## TiIn (#51)
DFT (r2SCAN) results
ω_p: 2.33 eV
root-mean-square Fermi velocity: 2.93 ×10⁵ m/s
resistivity–mean free path product (ρλ): 27.8 ×10⁻¹⁶ Ω m²
minimum plasma energy ħω_p: 1.80 eV
maximum plasma frequency: 3.00 eV
figure of merit ρλ along the optimal transport axis: 17.0 ×10⁻¹⁶ Ω m²

## Hf5S8 (#12)
DFT (r2SCAN) results
remark: metallic, and in good metals electrons carry most of the heat
bulk-to-shear modulus ratio: 1.64
P-wave velocity V_P: 4.43 km s⁻¹
transverse acoustic velocity: 2.57 km s⁻¹
Debye-averaged speed of sound: 2.85 km s⁻¹
Debye temperature (Θ_D): 308 K
minimum lattice thermal conductivity: 0.70 W/(m K)

## MgHfPtZn (#216), ε_biax = -1.5% in the (001) plane
MACE-MPA-0 (machine-learned potential) results
volume per atom: 17.1 Å^3/atom

## Y3Rh2Ge2 (Pbcm)
DFT (r2SCAN) results
ω_p: 2.08 eV
root-mean-square Fermi velocity: 2.50 ×10⁵ m/s
resistivity–mean free path product (ρλ): 30.8 ×10⁻¹⁶ Ω m²
minimum plasma energy ħω_p: 1.61 eV
maximum plasma frequency: 2.77 eV
figure of merit ρλ along the optimal transport axis: 19.3 ×10⁻¹⁶ Ω m²

## amorphous 52.7La2O3–47.3ZrO2 (mol%)
r²SCAN+rVV10 results
remark: a learned potential made the glass
mass density: 5.93 g/cm^3

## cubic antiperovskite Sr3SnO, ε_biax = -2% in the (001) plane
DFT (r2SCAN) results
ρ: 4.972 g/cm^3
average nearest-neighbor distance ⟨d_NN⟩: 2.750 Å
shortest bond length from Sn to its first coordination sphere: 3.571 Å
longest Sn bond length in the first coordination shell: 3.627 Å
lattice strain Δd/d_0 of the (001) planes: 1.042 %
experimental value: unstrained Sr3SnO (perovskite type, Pm-3m): density 4.78 g/cm³

## Ca2FeNi3P4 (P-4m2)
DFT (r2SCAN) results
N(E_F): 0.43 per eV per atom

## LiCa4Ga3N6 (#229)
DFT-PBEsol results
wavenumber of the lowest-lying optical phonon at the Brillouin zone centre (negative if imaginary): -140.4 1/cm

## Y3Pd2Ga (#123)
DFT (r2SCAN) results
bulk modulus K: 86 GPa

## YGaSe2 (R-3m)
r²SCAN + spin-orbit coupling results
energy separation of the spin-split valence bands: 0.00 meV
linear-in-k valence-band spin-splitting parameter: 0.00 eV Å
conduction-band spin splitting Δ_c: 0.00 meV
conduction band spin splitting parameter α_c: 0.00 eV Å

## ScRhB4 (#65)
DFT (r2SCAN) results
volume per atom: 9.4 Å^3/atom

## KCaBiBr6 (P-31c)
r²SCAN+rVV10 results
K 3p orbital occupancy per atom: 6.0
centre of gravity of the occupied K 3p states with respect to the top of the valence band: -11.83 eV
Bi 6s orbital occupancy per atom: 2.0
centre of gravity of the occupied Bi 6s states with respect to the top of the valence band: -9.06 eV
Bi 6p orbital occupancy per atom: 2.0
Br 4p orbital occupancy per atom: 5.6

## VMo3Se8 (#187)
r²SCAN+rVV10 results
V-3d N(E_F) per eV per V atom: 0.31
Mo-4d N(E_F) per eV per Mo atom: 0.033
Se-4p N(E_F) per eV per Se atom: 0.013

## SrIr2SnSb (#129)
DFT (r2SCAN) results
remark: metallic, and in good metals electrons carry most of the heat
bulk-to-shear modulus ratio: 2.95
P-wave velocity V_P: 4.03 km s⁻¹
transverse acoustic velocity: 1.95 km s⁻¹
Debye-averaged speed of sound: 2.19 km s⁻¹
Debye temperature (Θ_D): 233 K
minimum lattice thermal conductivity: 0.56 W/(m K)

## Gd5O4(TeO3)2I3 (C2/m)
DFT (r2SCAN) results
average QTAIM charge of Gd: 2.16 e
average QTAIM charge of Te: 2.28 e
average QTAIM charge of I: -0.67 e
average QTAIM charge of O: -1.34 e

## Rb2SCl4I2 (I4/mmm)
DFT (r2SCAN) results
volume per atom: 32.2 Å^3/atom